Formula & Symmetry & Theory & Remark & Magnetic moment per formula unit [μB] \\
\hline
Tm₃AuN & No. 63 & r2SCAN & 4f moments left out & 0.96 \\